DFT results

PBEsol+DMFT run on Co3PtCu (R3m), at 2.5 GPa finished: electronic heat capacity coefficient γ = 94.50 mJ/(mol K²)
a learned potential, harmonic, at constant volume, without any electrons' part, on a structure that the potential relaxed and DFT didn't run on aluminum titanate (Al2TiO5) (P-1, no. 2) finished: harmonic heat capacity at 298 K by a learned potential = 132.0 J/(mol K) [experiment: Al2TiO5 (Cmcm): heat capacity = 136.4 J/(mol K) (298 K)]
PBEsol+DMFT run on CoZrHfSi2 (I-4m2, no. 119) finished: electronic heat capacity coefficient γ = 20.820 mJ/(mol K²)
PBEsol+DMFT run on TaTi3N (Pm-3m, no. 221) finished: electronic heat capacity coefficient γ = 7.360 mJ/(mol K²)
r²SCAN+U run on TaTiFeO6 (P42nm, no. 102) finished: vibrational entropy (50 K) = 9.9 J/(mol K), vibrational entropy (100 K) = 36.0 J/(mol K), vibrational entropy (200 K) = 102.6 J/(mol K), vibrational entropy (298 K) = 162.9 J/(mol K), vibrational entropy (600 K) = 297.0 J/(mol K), vibrational entropy (1000 K) = 405.9 J/(mol K)
r2SCAN meta-GGA run on RePuB2 (Pnma, no. 62) finished: energy above hull = 31 meV/atom, cohesive energy = 6.23 eV/atom, states at Fermi level = 0.75 per eV per atom, unenhanced Sommerfeld coefficient = 7.08 mJ/(mol K²), density = 14.76 g/cm³, formation energy with spin-orbit coupling = -0.471 eV/atom
r2SCAN meta-GGA run on Ag10Mg3Y4 (Cmce, no. 64) finished: energy above hull = 0.0 meV/atom, cohesive energy = 3.26 eV/atom, states at Fermi level = 0.53 per eV per atom, unenhanced Sommerfeld coefficient = 21.2 mJ/(mol K²), density = 7.14 g/cm³
PBEsol+DMFT run on Al3Ti5 (I4/mcm, no. 140) finished: electronic heat capacity coefficient γ = 51.208 mJ/(mol K²)